crystal	symmetry	functional	shear modulus μ [GPa]	elastic modulus (E) [GPa]
PrTh3Al8	Pmmn	DFT-r2SCAN	55	136